Simulation summary

r2SCAN+SOC gives the calcium palladium phosphide CaPdP (space group P63/mmc) a unit cell volume of 119.3 Å³ and a number of atoms in the cell of 6.